Simulation summary

* NbV2O6 (space group P1): HSE06 electronic permittivity 5.35, refractive index 2.31, birefringence 0.148, reflectance below the gap 0.157, electronic polarisability 14.6 Å³ per formula unit
* La2MnCdAs2O2 (space group P-4m2): r2SCAN net moment 0.00 μB per atom
* 4H-carborundum, native C interstitial (C(i)): HSE06 (remark: another spin is within 0.1 eV) net spin moment (charge 0) 2 μB
* SrSbF7 (space group P-1), at 300 K: r2SCAN lattice thermal conductivity 0.97 W/(m K), isotopically pure lattice thermal conductivity 0.97 W/(m K), lattice thermal conductivity in 100 nm grains 0.88 W/(m K), lattice thermal diffusivity 0.42 mm²/s, isochoric heat capacity 2.31 MJ/(m³ K), heat capacity weighted anharmonic linewidth percent of frequency 5.7
* Ca6PN (space group C2/m): r2SCAN+rVV10 mean Bader basin volume (Ca) 26.8 Å³, mean Bader basin volume (P) 44.9 Å³, mean Bader basin volume (N) 23.2 Å³
* SbTeBr (space group Pnma): diffusion Monte Carlo on cohesion (with LDA's fixed nodes) cohesive energy by diffusion Monte Carlo 2.512 eV per atom
* BaSr2MgSi2O8 (space group P-3m1), Li on the Sr site (Li(Sr)), in the growth that favours it most: r2SCAN with HSE06 band edges (remark: further charges may be stable) formation energy with Fermi level at valence band top (charge 0) 1.75 eV, formation energy with Fermi level at valence band top (charge -1) 3.09 eV
* CaLaCuSe3 (space group Cmcm): r2SCAN+rVV10 computed least direct gap 1.59 eV
* NaIn2I3 (space group Immm): r2SCAN + spin-orbit coupling valence spin splitting 0.00 meV, valence spin splitting coefficient α 0.00 eV Å, conduction spin splitting 0.00 meV, conduction spin splitting coefficient α 0.00 eV Å
* Nb4WMo3 (space group P4/mmm): r2SCAN states at the Fermi level per eV per atom of its element (Nb 4d) 0.39, states at the Fermi level per eV per atom of its element (W 5d) 0.51, states at the Fermi level per eV per atom of its element (Mo 4d) 0.51
* Rb5InPb8 (space group R-3m), negative charge carriers (e⁻): HSE06 + spin-orbit coupling Seebeck coefficient at 300 K (doping 1e+18 per cm³) -516 μV/K, Seebeck coefficient at 300 K (doping 1e+19 per cm³) -322 μV/K, Seebeck coefficient at 300 K (doping 1e+20 per cm³) -155 μV/K, Seebeck coefficient at 300 K (doping 1e+21 per cm³) -28 μV/K
* SrHAsO4 (space group P2/c): r2SCAN computed band gap 4.44 eV
* mercury(II) hydroxide nitrate (space group P21/c), p-type conduction: HSE06 + spin-orbit coupling (remark: The holes are so heavy that they may hop rather than move in bands, which the calculation assumes) highest power factor over relaxation time (300 K) 11 ×10¹⁰ W/(m K² s), highest power factor over relaxation time (600 K) 13 ×10¹⁰ W/(m K² s), highest power factor over relaxation time (900 K) 12 ×10¹⁰ W/(m K² s)
* KBe2NpBr8 (space group R-3): r2SCAN+rVV10 electron density of states mass 20 m_e, effective density of conduction states at 300 K 2.2e+21 per cm³, distance to the next conduction band of its spin 0.10 eV, distance to the conduction bottom of the other spin 0.81 eV, hole density of states mass 18 m_e, effective density of valence states at 300 K 2e+21 per cm³
* beryllium telluride (space group F-43m): r2SCAN mean static permittivity 8.2, mean polar phonon 62 meV, mean phonon 35 meV
* Y2PdZn (space group P4/mmm): r2SCAN bulk modulus 79 GPa
* Co2NiRu5 (space group I4/mmm): WC density of states within about 0.2 eV of the Fermi level 1.325 states/eV per atom, spin polarisation near the Fermi level 1.26 %, largest spin moment on one atom 0.759 μB
* Ba2Zn4InAl3 (space group P-4m2): r2SCAN volume 23.2 Å³ per atom
* UCoSiC (space group P4/nmm): r2SCAN field gradient Vzz (C) -0.60 ×10²¹ V/m², field gradient's asymmetry (C) 0.61
* chromic chloride (space group C2/m): r2SCAN energy of formation -1.53 eV per atom [measured: formation enthalpy = -560 kJ/mol (monoclinic)]
* gray elemental selenium, +1.5% shear strain between [11-20] and [0001]: rev-vdW-DF2 (remark: doubtful: it relaxed to a cell whose proportions differ from the given one's by over 8%) hole mass (harmonic mean over directions) 0.230 m_e, median energy of the optical transitions 2.290 eV, energy relative to the unstrained cell 0.594 meV/atom, shear stress 0.509 GPa [measured: unstrained Se (trigonal, P3121): hole mass = 1.4 m_e (density-of-states)]
* CuAuS4 (space group P2/c): r2SCAN elastic constant (C44) 31.5 GPa, elastic constant (C55) 45.3 GPa, elastic constant (C66) 35.0 GPa, elastic constant (C15) -6.2 GPa, elastic constant (C25) -2.3 GPa, elastic constant (C35) 13.3 GPa
* LaYAg (space group Cmcm): r2SCAN field gradient Vzz (La) 4.88 ×10²¹ V/m², field gradient's asymmetry (La) 0.14, quadrupole coupling size (La) 24.3 MHz, highest NQR line (La) 5.20 MHz, field gradient Vzz (Y) 6.51 ×10²¹ V/m², field gradient's asymmetry (Y) 0.23
* CuGa5Te8 (space group P-42m): r2SCAN+rVV10 (remark: without LO-TO splitting) top optical phonon 239 cm⁻¹